Calculated properties

Q: What does r2SCAN+rVV10 with HSE06 band edges give for a S monovacancy in zirconium disulphide in R-3m, #166 (6c site (0, 0, 0.21), most favorable growth conditions for this defect) (remark: further charges may be stable)?
A: The midgap formation energy is 1.02 eV.